r2SCAN+rVV10 run on SrScAs (space group I4/mmm) finished: average Bader charge of Sr = 1.28 e, average Bader charge of Sc = 0.84 e, average Bader charge of As = -2.12 e
r2SCAN run on intermetallic PaPd₆Tl (space group P4/mmm) finished: average Bader charge of Pa = 1.75 e, average Bader charge of Pd = -0.35 e, average Bader charge of Tl = 0.38 e
r2SCAN+rVV10 run on Tl₂YPuS₄ (thallium yttrium plutonium sulfide) (space group P2/m) finished: average Bader charge of Tl = 0.60 e, average Bader charge of Y = 2.01 e, average Bader charge of Pu = 1.81 e, average Bader charge of S = -1.26 e
r2SCAN run on intermetallic Nb₄V₃Mo₄ (space group C2/m) finished: average Bader charge of Nb = 0.26 e, average Bader charge of V = 0.50 e, average Bader charge of Mo = -0.64 e
r2SCAN run on Rh₃In₂S₂ shandite finished: average Bader charge of Rh = -0.19 e, average Bader charge of In = 0.87 e, average Bader charge of S = -0.59 e
r2SCAN+rVV10 run on FrTl₂NbS₄ (francium thallium niobium sulfide) (space group I4̄2m) finished: average Bader charge of Fr = 0.81 e, average Bader charge of Tl = 0.61 e, average Bader charge of Nb = 1.91 e, average Bader charge of S = -0.98 e
r2SCAN run on intermetallic LaRhAgGa₂ (space group P4/nmm) finished: average Bader charge of La = 1.61 e, average Bader charge of Rh = -0.86 e, average Bader charge of Ag = -0.83 e, average Bader charge of Ga = 0.04 e
r2SCAN+rVV10 run on AgBiSe2 (space group Fdd2) finished: average Bader charge of Ag = 0.38 e, average Bader charge of Bi = 1.11 e, average Bader charge of Se = -0.75 e
r2SCAN+rVV10 run on CuNb₂S₆ (copper niobium sulfide) (space group C2/m) finished: average Bader charge of Cu = 0.57 e, average Bader charge of Nb = 1.93 e, average Bader charge of S = -0.74 e
r2SCAN+rVV10 run on C₁₈H₃₂CuN₂O₁₆ (space group P1̄) finished: average Bader charge of N = -1.37 e, average Bader charge of H = 0.39 e, average Bader charge of Cu = 1.29 e, average Bader charge of C = 0.50 e, average Bader charge of O = -1.26 e
r2SCAN+rVV10 run on CoIrTe4 (space group P2/m) finished: average Bader charge of Co = 0.11 e, average Bader charge of Ir = -0.43 e, average Bader charge of Te = 0.08 e
r2SCAN run on CaAg6Ga4 (space group P-6m2) finished: average Bader charge of Ca = 1.44 e, average Bader charge of Ag = -0.31 e, average Bader charge of Ga = 0.11 e